Simulation summary

Ga1 Hg1 I1 O6 (P-31c) by r2SCAN+rVV10 -> cell volume V 222.7 Å³, number of atoms in the cell 18
ordered Ba<sub>0.5</sub>Sr<sub>0.5</sub>PtAs (P6<sub>3</sub>/mmc) by r2SCAN -> cell volume V 298.1 Å³, number of atoms in the cell 12
Ge1 Si2 (I4<sub>1</sub>/amd) by PBEsol -> cell volume V (Z = 4) 250.0 Å³
Ca1 Cu1 P1 (P6<sub>3</sub>/mmc) by PBEsol -> cell volume V 107.4 Å³, number of formula units Z 2